Calculated properties

With r²SCAN+U, we obtain for Rb2Ti2O5 (rubidium dititanate) in C2/m, no. 12 a cell volume (Z = 2) of 300.1 Å³ and a volume per atom of 16.67 Å³.
With GGA-PBE, we obtain for TmV2Sn2 intermetallic in Pbcm, no. 57 a cell volume (Z = 4) of 416.6 Å³ and a volume per atom of 20.83 Å³.